First-principles data

Task: estimate the r²SCAN result for Mn₂Pd₄InSn (R-3m, No. 166) (non-spin-polarized) (remark: doubtful: it includes the strain energy of another functional's geometry).
Answer: total energy relative to the ferromagnetically initialized calculation 3095 meV per Mn atom

Q: What does AM05 give for Hf₂MnPt₉ (P4/mmm, No. 123) (non-spin-polarized) (remark: doubtful: it includes the strain energy of another functional's geometry)?
A: The total energy relative to the ferromagnetically initialized calculation is 1947 meV per Mn atom.

Task: estimate the r²SCAN result for Mg₂MnIBr₅ (Cm, No. 8) (non-spin-polarized) (remark: doubtful: it includes the strain energy of another functional's geometry).
Answer: total energy relative to the ferromagnetically initialized calculation 3462 meV per Mn atom